DFT results

compound; space group; system; functional; remark; result
La6Ge2AsSe3; C2/m; -; r2SCAN+rVV10; -; "permittivity at 633 nm (ε1) 5.6; permittivity at 633 nm (ε2) 6.5"
Ba2GeSb2; P2_1/c; -; r2SCAN+rVV10; -; mean electron mass 0.51 electron masses
Ti4NbN4; I4/m; (001) surface; RPBE; -; adsorption energy of whole H2O in RPBE -0.30 eV
barium titanate; C222_1; oxygen self-interstitial; DD-RSH-CAM; further charges may be stable; "transition level above valence band (0/-2) 3.20 eV; transition level below conduction band (0/-2) 1.44 eV"